Computed values

Mg2PdAl3 [P6_3/mmc] by DFT-r2SCAN -> convex hull distance ΔE_hull 0.0 meV/atom, E_coh 3.46 eV atom⁻¹, D(EF) 0.26 per eV per atom, bare Sommerfeld coefficient 3.60 mJ/(mol K²), ρ_calc 3.83 g/cm^3
Ta4Nb4Mo3 [C2/m] by DFT-r2SCAN -> convex hull distance ΔE_hull 52 meV/atom, E_coh 6.83 eV atom⁻¹, D(EF) 0.99 per eV per atom, bare Sommerfeld coefficient 25.6 mJ/(mol K²), ρ_calc 12.09 g/cm^3, SOC-corrected formation energy -0.068 eV atom⁻¹
Zr3RhPt2Al3 [P-62m] by DFT-r2SCAN -> convex hull distance ΔE_hull 0.0 meV/atom, E_coh 6.03 eV atom⁻¹, D(EF) 0.48 per eV per atom, bare Sommerfeld coefficient 10.17 mJ/(mol K²), ρ_calc 8.90 g/cm^3, SOC-corrected formation energy -1.072 eV atom⁻¹
Ba2RhAuGe [P4/nmm] by DFT-r2SCAN -> convex hull distance ΔE_hull 64 meV/atom, E_coh 4.08 eV atom⁻¹, D(EF) 0.73 per eV per atom, bare Sommerfeld coefficient 8.55 mJ/(mol K²), ρ_calc 6.88 g/cm^3, SOC-corrected formation energy -0.710 eV atom⁻¹
LaY8 [Fmm2] by DFT-r2SCAN -> convex hull distance ΔE_hull 54 meV/atom, E_coh 4.05 eV atom⁻¹, D(EF) 0.98 per eV per atom, bare Sommerfeld coefficient 20.88 mJ/(mol K²), ρ_calc 4.57 g/cm^3
Y2CoNi3P4 [P-4m2] by DFT-r2SCAN -> convex hull distance ΔE_hull 40 meV/atom, E_coh 5.08 eV atom⁻¹, D(EF) 0.20 per eV per atom, bare Sommerfeld coefficient 4.7 mJ/(mol K²), ρ_calc 6.30 g/cm^3
CaRh3Cu2 [P6/mmm] by DFT-r2SCAN -> convex hull distance ΔE_hull 85 meV/atom, E_coh 4.50 eV atom⁻¹, D(EF) 0.59 per eV per atom, bare Sommerfeld coefficient 8.34 mJ/(mol K²), ρ_calc 8.20 g/cm^3
SrLaNiO4 [I4mm] by r2SCAN+U -> convex hull distance ΔE_hull 6 meV/atom, D(EF) 0.12 per eV per atom, bare Sommerfeld coefficient 2.03 mJ/(mol K²), ρ_calc 6.37 g/cm^3
CuCr4O12 [C2] by r2SCAN+U -> convex hull distance ΔE_hull 93 meV/atom, D(EF) 0.17 per eV per atom, bare Sommerfeld coefficient 7.0 mJ/(mol K²), ρ_calc 3.30 g/cm^3
Ag5Zn3 [Cmmm] by DFT-r2SCAN -> convex hull distance ΔE_hull 21 meV/atom, E_coh 2.37 eV atom⁻¹, D(EF) 0.26 per eV per atom, bare Sommerfeld coefficient 4.80 mJ/(mol K²), ρ_calc 9.53 g/cm^3
Hf2MoAl [P4/mmm] by DFT-r2SCAN -> convex hull distance ΔE_hull 30 meV/atom, E_coh 5.78 eV atom⁻¹, D(EF) 0.56 per eV per atom, bare Sommerfeld coefficient 5.24 mJ/(mol K²), ρ_calc 10.83 g/cm^3, SOC-corrected formation energy -0.301 eV atom⁻¹
ordered Ba0.125Sr0.375Ca0.5 [Immm] by DFT-r2SCAN -> convex hull distance ΔE_hull 82 meV/atom, E_coh 1.90 eV atom⁻¹, D(EF) 0.75 per eV per atom, bare Sommerfeld coefficient 1.76 mJ/(mol K²), ρ_calc 2.29 g/cm^3
AgInBi [Immm] by r2SCAN+rVV10 -> convex hull distance ΔE_hull 105 meV/atom, E_coh 2.73 eV atom⁻¹, D(EF) 0.42 per eV per atom, bare Sommerfeld coefficient 2.94 mJ/(mol K²), ρ_calc 9.79 g/cm^3, SOC-corrected formation energy 0.059 eV atom⁻¹
ordered SrPt2Ge0.5Si1.5 [P-4m2] by DFT-r2SCAN -> convex hull distance ΔE_hull 27 meV/atom, E_coh 5.36 eV atom⁻¹, D(EF) 0.41 per eV per atom, bare Sommerfeld coefficient 4.85 mJ/(mol K²), ρ_calc 9.91 g/cm^3, SOC-corrected formation energy -0.923 eV atom⁻¹
PbSe3 [Pnma] by r2SCAN+rVV10 -> convex hull distance ΔE_hull 99 meV/atom, E_coh 3.04 eV atom⁻¹, D(EF) 0.013 per eV per atom, bare Sommerfeld coefficient 0.12 mJ/(mol K²), ρ_calc 6.48 g/cm^3, SOC-corrected formation energy -0.186 eV atom⁻¹
ErSi (erbium monosilicide) [Cmcm] by DFT-r2SCAN -> convex hull distance ΔE_hull 0.0 meV/atom, D(EF) 0.45 per eV per atom, bare Sommerfeld coefficient 2.12 mJ/(mol K²), ρ_calc 7.79 g/cm^3; vs experiment: density 7.852 g/cm³ (TlI type, X-ray)
ScZr7 [Immm] by DFT-r2SCAN -> convex hull distance ΔE_hull 25 meV/atom, E_coh 5.48 eV atom⁻¹, D(EF) 0.55 per eV per atom, bare Sommerfeld coefficient 10.48 mJ/(mol K²), ρ_calc 6.04 g/cm^3
Cr2RuN [R3m] by DFT-r2SCAN -> convex hull distance ΔE_hull 138 meV/atom, E_coh 4.81 eV atom⁻¹, D(EF) 0.62 per eV per atom, bare Sommerfeld coefficient 5.80 mJ/(mol K²), ρ_calc 8.33 g/cm^3
Sr6Au5 [Immm] by DFT-r2SCAN -> convex hull distance ΔE_hull 62 meV/atom, E_coh 3.24 eV atom⁻¹, D(EF) 0.72 per eV per atom, bare Sommerfeld coefficient 18.8 mJ/(mol K²), ρ_calc 7.58 g/cm^3, SOC-corrected formation energy -0.704 eV atom⁻¹
WRhPt4 [Pmmm] by DFT-r2SCAN -> convex hull distance ΔE_hull 63 meV/atom, E_coh 6.22 eV atom⁻¹, D(EF) 0.69 per eV per atom, bare Sommerfeld coefficient 9.72 mJ/(mol K²), ρ_calc 19.64 g/cm^3, SOC-corrected formation energy -0.184 eV atom⁻¹
Fe2Rh5Pt [I4/mmm] by DFT-r2SCAN -> convex hull distance ΔE_hull 12 meV/atom, E_coh 5.43 eV atom⁻¹, D(EF) 0.69 per eV per atom, bare Sommerfeld coefficient 13.04 mJ/(mol K²), ρ_calc 12.45 g/cm^3, SOC-corrected formation energy -0.152 eV atom⁻¹
ScRhSi3 [Cmmm] by DFT-r2SCAN -> convex hull distance ΔE_hull 83 meV/atom, E_coh 5.37 eV atom⁻¹, D(EF) 0.39 per eV per atom, bare Sommerfeld coefficient 4.60 mJ/(mol K²), ρ_calc 4.67 g/cm^3
SrMg8Rh4 [I4/mmm] by DFT-r2SCAN -> convex hull distance ΔE_hull 63 meV/atom, E_coh 3.20 eV atom⁻¹, D(EF) 0.45 per eV per atom, bare Sommerfeld coefficient 13.7 mJ/(mol K²), ρ_calc 4.70 g/cm^3
NiPt3Se8 [R-3m] by r2SCAN+rVV10 -> convex hull distance ΔE_hull 28 meV/atom, E_coh 4.13 eV atom⁻¹, D(EF) 0.15 per eV per atom, bare Sommerfeld coefficient 4.2 mJ/(mol K²), ρ_calc 8.08 g/cm^3, SOC-corrected formation energy -0.385 eV atom⁻¹
Ce4S3Cl [Cmmm] by DFT-r2SCAN -> convex hull distance ΔE_hull 17 meV/atom, E_coh 5.46 eV atom⁻¹, D(EF) 0.80 per eV per atom, bare Sommerfeld coefficient 15.20 mJ/(mol K²), ρ_calc 5.88 g/cm^3
MoMnPt14 [P4/mmm] by DFT-r2SCAN -> convex hull distance ΔE_hull 18 meV/atom, E_coh 5.75 eV atom⁻¹, D(EF) 1.06 per eV per atom, bare Sommerfeld coefficient 40.0 mJ/(mol K²), ρ_calc 19.7 g/cm^3, SOC-corrected formation energy -0.214 eV atom⁻¹
Pt5Cu2Au [Pbam] by DFT-r2SCAN -> convex hull distance ΔE_hull 44 meV/atom, E_coh 5.04 eV atom⁻¹, D(EF) 0.91 per eV per atom, bare Sommerfeld coefficient 17.12 mJ/(mol K²), ρ_calc 18.35 g/cm^3, SOC-corrected formation energy -0.079 eV atom⁻¹
Fe3PtSb8 [P2/m] by DFT-r2SCAN -> convex hull distance ΔE_hull 71 meV/atom, E_coh 3.40 eV atom⁻¹, D(EF) 0.22 per eV per atom, bare Sommerfeld coefficient 6.4 mJ/(mol K²), ρ_calc 8.52 g/cm^3, SOC-corrected formation energy -0.061 eV atom⁻¹
HfZrMoRh [P4mm] by DFT-r2SCAN -> convex hull distance ΔE_hull 37 meV/atom, E_coh 6.28 eV atom⁻¹, D(EF) 0.81 per eV per atom, bare Sommerfeld coefficient 7.64 mJ/(mol K²), ρ_calc 10.9 g/cm^3, SOC-corrected formation energy -0.501 eV atom⁻¹
Ta2S8I [I422] by r2SCAN+rVV10 -> convex hull distance ΔE_hull 21 meV/atom, E_coh 4.57 eV atom⁻¹, D(EF) 0.07 per eV per atom, bare Sommerfeld coefficient 1.9 mJ/(mol K²), ρ_calc 4.79 g/cm^3, SOC-corrected formation energy -0.675 eV atom⁻¹
PuZrH4 [P4/mmm] by DFT-r2SCAN -> convex hull distance ΔE_hull 39 meV/atom, E_coh 3.64 eV atom⁻¹, D(EF) 0.26 per eV per atom, bare Sommerfeld coefficient 3.66 mJ/(mol K²), ρ_calc 8.77 g/cm^3, SOC-corrected formation energy -0.591 eV atom⁻¹
La3Rh4Ga2 [C2/m] by DFT-r2SCAN -> convex hull distance ΔE_hull 41 meV/atom, E_coh 5.19 eV atom⁻¹, D(EF) 0.56 per eV per atom, bare Sommerfeld coefficient 11.88 mJ/(mol K²), ρ_calc 8.46 g/cm^3